First-principles data

Formula	Space group	System	Theory	Adsorption energy of CO in the random phase approximation [eV]
Pd2Be	I4/mmm	(001) surface	RPA, on RPBE's structures	-1.00